Calculated properties

RbPt$_2$S$_3$ in R-3m, rhombohedral, S-site vacancy ($\mathrm{V_{S}}$), defect formation energy minimized over growth conditions; r²SCAN with HSE06 band edges; defect formation energy of the +3 charge state for E$_F$ at the valence band edge: 1.46 eV; defect formation energy of the +2 charge state for E$_F$ at the valence band edge: 0.89 eV; defect formation energy of the +1 charge state for E$_F$ at the valence band edge: 1.14 eV; defect formation energy of the 0 charge state for E$_F$ at the valence band edge: 1.71 eV; defect formation energy of the -1 charge state for E$_F$ at the valence band edge: 3.62 eV; defect formation energy of the -2 charge state for E$_F$ at the valence band edge: 5.79 eV
Ag3SbSe2S2 in C2, Si on Sb's site, in the growth that favours it most; r²SCAN+rVV10 with HSE06 band edges (remark: further charges may be stable); defect formation energy of the +2 charge state for E$_F$ at the valence band edge: 1.65 eV; defect formation energy of the +1 charge state for E$_F$ at the valence band edge: 1.27 eV; defect formation energy of the -1 charge state for E$_F$ at the valence band edge: 1.13 eV
MgAgAs-type ScAuSn, substitutional In on the Sn site ($\mathrm{In_{Sn}}$), defect formation energy minimized over growth conditions; r²SCAN with HSE06 band edges (remark: Its formation energy is below zero at every Fermi level, so either the crystal takes up this defect in bulk, or a competing phase that would limit it isn't listed); defect formation energy of the 0 charge state for E$_F$ at the valence band edge: -0.12 eV; defect formation energy of the -1 charge state for E$_F$ at the valence band edge: -0.09 eV
MgBeSe2 in I-42d, Mg on Be's site, in the growth that favours it most; r²SCAN with HSE06 band edges; defect formation energy of the 0 charge state for E$_F$ at the valence band edge: 0.18 eV
BaSi$_7$P$_{10}$ in P1, triclinic, Ba-site vacancy ($\mathrm{V_{Ba}}$), defect formation energy minimized over growth conditions; r²SCAN with HSE06 band edges; defect formation energy of the +4 charge state for E$_F$ at the valence band edge: 1.69 eV; defect formation energy of the +2 charge state for E$_F$ at the valence band edge: 1.06 eV; defect formation energy of the 0 charge state for E$_F$ at the valence band edge: 2.45 eV; defect formation energy of the -1 charge state for E$_F$ at the valence band edge: 2.80 eV; defect formation energy of the -2 charge state for E$_F$ at the valence band edge: 3.51 eV
MgCuAs in P4/nmm, tetragonal, Cu self-interstitial ($\mathrm{Cu_{i}}$), defect formation energy minimized over growth conditions; r²SCAN with HSE06 band edges; defect formation energy of the +1 charge state for E$_F$ at the valence band edge: 1.46 eV; defect formation energy of the 0 charge state for E$_F$ at the valence band edge: 1.68 eV
CuZn$_2$AlSe$_4$ in I-42m, tetragonal, substitutional Mg on the Al site ($\mathrm{Mg_{Al}}$), defect formation energy minimized over growth conditions; r²SCAN with HSE06 band edges; defect formation energy of the 0 charge state for E$_F$ at the valence band edge: 1.15 eV; defect formation energy of the -1 charge state for E$_F$ at the valence band edge: 1.26 eV
TiGeO$_4$ in P2$_1$/c, monoclinic, H at an interstitial site ($\mathrm{H_{i}}$), defect formation energy minimized over growth conditions; r²SCAN with HSE06 band edges (remark: further charges may be stable); defect formation energy of the +1 charge state for E$_F$ at the valence band edge: -1.78 eV; defect formation energy of the 0 charge state for E$_F$ at the valence band edge: 1.25 eV